At the r²SCAN level, Ga2SbAs [Cm] (Cm order with 54% unlike pairs) shows an energy relative to the P3m1 order of -6.026 meV/atom.